With PBE, we obtain for LaAgOS in P3m1 a cell volume (Z = 1) of 90.56 Å³. With r2SCAN, we obtain for Al2Zr3Te8Cl2 in P-3m1 a unit cell volume of 496.4 Å³ and a number of formula units Z of 1. With r2SCAN, we obtain for Ag5Cu in Amm2 a cell volume V of 197.1 Å³ and a number of atoms in the cell of 12. Calculations on C3H11N6O3PS2 in P-1 with r2SCAN+rVV10 yield a cell volume V (52 atoms) of 525.2 Å³ and a volume per atom of 10.10 Å³. Calculations on Y3NO3 in R-3m with r2SCAN+rVV10 yield a unit cell volume (hexagonal axes) of 655.5 Å³ and a number of atoms in the cell of 42. With r2SCAN, we obtain for YNi4Sn in Cmmm a cell volume of 180.0 Å³ and a number of atoms in the cell of 12. Calculations on CaBiO3 in R3 with r2SCANh yield a unit cell volume (hexagonal axes, 30 atoms) of 444.3 Å³. With LAK, we obtain for body-centered tetragonal NbO2 in I41/a a unit-cell volume (96 atoms) of 1160 Å³. Calculations on Na2SiO3 in Cmc21 with HSE06+D3 yield a volume of the conventional unit cell of 295.7 Å³ and a number of atoms in the cell of 24. With PET-MAD-S 1.6 (machine-learned potential), we obtain for Li5AgCl6 in P-3m1 a unit-cell volume of 211.4 Å³, a number of formula units Z of 1 and a volume per atom of 17.62 Å³. With PET-OMat-S (machine-learned potential), we obtain for Ca2NH in Fd-3m a unit-cell volume of 1034 Å³, a number of formula units Z of 16 and a volume per atom of 16.15 Å³. Calculations on chalcopyrite CuAlSe2 in I-42d with HSE06 yield a unit cell volume (16 atoms) of 349.8 Å³. Calculations on Co in Fm-3m with PBEsol yield a unit cell volume of 41.99 Å³ and a number of atoms in the cell of 4. Calculations on TaWPt6 in P-6m2 with HSE06 yield a cell volume V of 122.4 Å³ and a number of atoms in the cell of 8. With r2SCAN, we obtain for Ca2Pd in I4/mmm a unit cell volume of 170.4 Å³ and a number of formula units Z of 2. Calculations on Rb2UO4 in I4/mmm with r2SCAN+D3(BJ) yield a unit-cell volume (14 atoms) of 261.8 Å³.